First-principles data

[r²SCAN] trigonal RbBiHgF6 (space group P312): electric field gradient Vzz at Rb = 0.39 ×10²¹ V/m², electric field gradient asymmetry η at the rubidium nucleus = 0.00, Rb quadrupolar coupling magnitude = 1.27 MHz, highest zero-field quadrupole resonance frequency of the Rb nuclei = 0.633 MHz, electric field gradient Vzz at Bi = 10.9 ×10²¹ V/m², electric field gradient asymmetry η at the bismuth nucleus = 0.00
[r²SCAN] orthorhombic Sr2GdCu2GaO7 (space group Ima2): stiffness coefficient c11 = 186 GPa, stiffness coefficient c12 = 78.0 GPa, stiffness coefficient c13 = 72.0 GPa, stiffness coefficient c22 = 233 GPa, stiffness coefficient c23 = 87.0 GPa, stiffness coefficient c33 = 258 GPa